Simulation summary

Crystal & Symmetry & Functional & Magnetic moment [μ_B/atom] \\
\hline
hexagonal Co6AgP4 & P-6m2 & DFT (r2SCAN) & 0.0 \\